Computed values

Crystal & Symmetry & Method & Spin magnetisation [T] \\
\hline
monoclinic Ni-Pd-Pt compound Ni$_{2}$Pd$_{3}$Pt & C2/m, No. 12 & r2SCAN with spin–orbit coupling & 0.43 \\
hexagonal Cr$_{3}$AlC$_{2}$ (chromium aluminum carbide) & P6$_{3}$/mmc, No. 194 & r2SCAN with spin–orbit coupling & 0.42 \\
rhombohedral Y-Co-Ni compound Y$_{2}$Co$_{5}$Ni$_{12}$ & R$\bar{3}$m, No. 166 & r2SCAN with spin–orbit coupling & 0.75 \\
rhombohedral Y-Fe-Co compound YFe$_{2}$Co & R$\bar{3}$m, No. 166 & r2SCAN with spin–orbit coupling & 1.11 \\
tetragonal Ni-Pt compound Ni$_{2}$Pt & I4$_{1}$/amd, No. 141 & r2SCAN with spin–orbit coupling & 0.66 \\
monoclinic Ag$_{2}$CrF$_{7}$ (silver chromium fluoride) & C2/c, No. 15 & r2SCAN with spin–orbit coupling & 0.09 \\
tetragonal Ti-V-Fe compound TiV$_{4}$Fe$_{5}$ & P4/mmm, No. 123 & r2SCAN with spin–orbit coupling & 0.34 \\
cubic Mn-Fe-Pt-Al compound MnFePtAl & F$\bar{4}$3m, No. 216 & r2SCAN with spin–orbit coupling & 0.86 \\
V2Rh3Si & Cmmm & r2SCAN with spin–orbit coupling & 0.08 \\
cubic Mn-Co-Ni-In compound MnCoNiIn & F$\bar{4}$3m, No. 216 & r2SCAN with spin–orbit coupling & 1.12 \\
hexagonal Sc-Zr-Ni compound Sc$_{2}$ZrNi$_{9}$ & P6$_{3}$/mmc, No. 194 & r2SCAN with spin–orbit coupling & 0.08 \\
tetragonal Zr-Mn-Pd compound Zr$_{3}$Mn$_{2}$Pd & P4/mmm, No. 123 & r2SCAN with spin–orbit coupling & 0.47 \\
rhombohedral Fe-Rh-Zn compound Fe$_{3}$Rh$_{4}$Zn & R$\bar{3}$m, No. 166 & r2SCAN with spin–orbit coupling & 1.50 \\
ThNi5 & P6/mmm & r2SCAN with spin–orbit coupling & 0.19 \\
hexagonal Co-Rh compound Co$_{7}$Rh & P$\bar{6}$m2, No. 187 & r2SCAN with spin–orbit coupling & 1.77 \\
orthorhombic Hf-Mn-Co compound HfMn$_{6}$Co$_{6}$ & Immm, No. 71 & r2SCAN with spin–orbit coupling & 2.07 \\
cubic CrMnRuSb (chromium manganese ruthenium antimonide) & F$\bar{4}$3m, No. 216 & r2SCAN with spin–orbit coupling & 0.31 \\
LaMgCo2Ge2 & P4mm & r2SCAN with spin–orbit coupling & 0.20 \\
CrGeSe3 & R-3 & r2SCAN with spin–orbit coupling & 0.31 \\
Tl3Zn2VF9 & P-3m1 & r2SCAN with spin–orbit coupling & 0.16 \\
tetragonal Co-Ni-Rh compound Co$_{2}$NiRh & I$\bar{4}$m2, No. 119 & r2SCAN with spin–orbit coupling & 1.40 \\
orthorhombic Fe-Pd-Pt compound FePd$_{4}$Pt$_{3}$ & Pmmn, No. 59 & r2SCAN with spin–orbit coupling & 0.54 \\
orthorhombic Cr$_{3}$O$_{8}$ (chromium oxide) & Pnnm, No. 58 & r2SCAN with spin–orbit coupling & 0.15 \\
orthorhombic Fe-Rh compound Fe$_{3}$Rh$_{5}$ & Cmmm, No. 65 & r2SCAN with spin–orbit coupling & 1.43 \\